{"compound": "P-62m Pd2Si(0001) on P63/mmc MoSe2(0001)", "method": "r²SCAN+rVV10", "shortest distance across [Å]": 2.54, "interface dipole [eV]": 0.19}
{"compound": "Tl2Se2O5", "space_group": "P1", "method": "r2SCAN", "mean Bader charge (Tl) [e]": 0.80, "mean Bader charge (Se) [e]": 2.00, "mean Bader charge (O) [e]": -1.12}